Simulation summary

1. SrScZrPt2 [I-4m2]: DFT-r2SCAN total DOS at the Fermi energy calculated with SOC 0.88 per eV per atom
2. Ag₃TaSe₄ [P4̄3m], 300 K: r²SCAN+rVV10 ω at 50% κph accumulation 18 cm-1, ω at 90% κph accumulation 45 cm-1
3. Hf₃CdC₂ [P6₃/mmc]: DFT-r2SCAN total magnetic moment per atom 0.0 Bohr magnetons per atom
4. Na₃Mn₂SbO₆ [C2/m]: r²SCAN+U C11 213 GPa, C12 83.9 GPa, C13 41.5 GPa, C22 219 GPa, C23 39.4 GPa, C33 167 GPa
5. Sc2IrPd [Fm-3m]: DFT-r2SCAN free-carrier plasma energy without interband screening 5.81 eV, lowest plasmon excitation energy 11.13 eV, plasmonic figure of merit −ε′/ε″ at 633 nm 0.84, solar absorptivity of the opaque material 40 %, visible light transmittance of a 10 nm film 46 %, interband ε2 averaged over 800–2500 nm 27
6. MnPt5 [Cmmm]: PET-OMat-S (machine-learned potential) G_VRH 62.18 GPa, VRH-averaged elastic modulus E 168.3 GPa, Poisson's ratio (Voigt–Reuss–Hill average) 0.353, longitudinal acoustic velocity (polycrystalline average) 3.836 km/s, polycrystalline transverse sound velocity 1.828 km/s, Debye temperature from elastic constants 246.4 K
7. Sc3Ag2Zn [P-3m1]: DFT-r2SCAN width of the hyperbolic frequency range 0.00 eV, interband ε2 averaged over 800–2500 nm 14
8. alpha-CaZn₂(PO₄)₂ (0 0 1), O termination above Zn: DFT-r2SCAN outward relaxation of surface O atoms relative to the slab center -0.12 angstrom
9. Y₂AlSn [Amm2]: DFT-r2SCAN first-neighbor distance r(Al–Sn) 2.77 angstrom, first-neighbor distance r(Y–Al) 3.10 angstrom
10. Ti₂V₂C₃ [I4/mmm]: DFT-PBEsol C33 507.2 GPa, C44 123.2 GPa, Poisson's ratio (Voigt–Reuss–Hill average) 0.257, longitudinal acoustic velocity (polycrystalline average) 9.124 km/s, polycrystalline transverse sound velocity 5.220 km/s, Debye temperature from elastic constants 790.0 K
11. GeSe₃ [P1̄]: r²SCAN+rVV10 calculated band-gap energy 1.3 eV [experimental value: GeSe3 (amorphous): optical gap = 2.04 eV (film, evaporated, as-deposited, Tauc plot)]
12. GeSi₃ [R3m]: DFT-PBEsol index of refraction from the PBEsol high-frequency dielectric constant 3.75, ħω_min of the phonons linking the VBM to the CBM 10.5 meV
13. Ir₂S₃ [Pbcn]: PET-OMATPES (a learned potential that was trained on r²SCAN), at its own relaxed structure and not DFT's formation energy -0.5 eV atom⁻¹ [experimental value: formation enthalpy = -234 kJ/mol]
14. Sr₂Rh₃Sb [P6₃/mmc]: DFT-r2SCAN (remark: metallic, and in good metals electrons carry most of the heat) B/G ratio 2.60, longitudinal sound velocity vL 4.36 km/s, transverse acoustic velocity 2.20 km/s, average elastic wave velocity vm 2.47 km/s, Debye temperature 268 K, minimum lattice thermal conductivity 0.65 W/mK
15. C₈H₁₀F₃N₃O₃ [P1̄]: r²SCAN+rVV10 mean atoms-in-molecules (AIM) charge on C 0.95 e, mean atoms-in-molecules (AIM) charge on H 0.21 e, mean atoms-in-molecules (AIM) charge on O -1.23 e, mean atoms-in-molecules (AIM) charge on N -1.34 e, mean atoms-in-molecules (AIM) charge on F -0.68 e
16. FeAm3O6 [Cmc21]: r²SCAN+U n-type DOS effective mass 13 m0, effective density of states in the conduction band at 300 K 1.2e+21 per cm³, splitting between the lowest CB and the next like-spin CB 0.00 eV, energy distance to the bottom of the conduction band of opposite spin 1.69 eV, effective mass (holes) 2.7 m0, effective hole mass for density of states calculations 1.6 m0